Calculated properties

crystal	symmetry	theory	result
Zr2Rh6B	Fm-3m	DFT (LDA)	cell volume V 496.7 Å³; number of formula units Z 4
sodium cobalt chloride Na3CoCl6	R-3, no. 148	r2SCAN+U	cell volume V (hexagonal axes) 722.4 Å³; number of atoms in the cell 30
gallium aluminum nitride GaAl2N3	I-4m2, no. 119	PBEsol+D3(BJ)	cell volume V (12 atoms) 128.1 Å³
scandium indium nitride ScIn4N5	I-4m2, no. 119	hybrid DFT (HSE06)	cell volume V 304.8 Å³; number of atoms in the cell 20
hafnium tantalum boride HfTaB4	P6/mmm, no. 191	DFT (PBEsol)	cell volume V 56.16 Å³; number of formula units Z 1
LuCo2	P63/mmc	DFT (r2SCAN)	cell volume V 177.2 Å³; number of atoms in the cell 12
yttrium titanium germanide YTiGe	Pnma, no. 62	DFT (PBEsol)	cell volume V (12 atoms) 243.7 Å³
La-Pd-Cu-Al compound La3Pd2CuAl3	P-62m, no. 189	DFT (r2SCAN)	cell volume V 196.5 Å³; number of atoms in the cell 9; volume per atom 21.83 Å³
barium strontium chromium selenide BaSrCr2Se4	Pmmn, no. 59	DFT (PBE)	cell volume V (16 atoms) 439.2 Å³; volume per atom 27.45 Å³
Sc3Te2S2	C2/m	DFT (r2SCAN)	cell volume V 334.6 Å³; number of atoms in the cell 14
lutetium gallium bismuth oxide Lu2GaBiO6	P-6m2, no. 187	DFT (LDA)	cell volume V 136.0 Å³; number of formula units Z 1; volume per atom 13.60 Å³
bismuth vanadium oxide Bi2VO4	P2/m, no. 10	r2SCAN+U+rVV10	cell volume V 978.3 Å³; number of atoms in the cell 56